DFT results

Calculations on the (112) surface of Rb2Co3S4 in Ibam (ending in half a plane of Co over RbS) with r²SCAN yield a γ_surf of 0.47 J/m^2.